First-principles data

DFT-r2SCAN run on TiMn6Ge6 (P6/mmm) finished: interband ε2 (3 eV) = 15, interband ε2 (5 eV) = 12